Calculated properties

| formula | space group | method | conduction-band effective mass [mₑ] |
|---|---|---|---|
| K2MnNb6Cl18 | R-3 | r²SCAN+U | 21.00 |
| Cl1 La1 Se1 | Pnma, #62 | r²SCAN+rVV10 | 0.66 |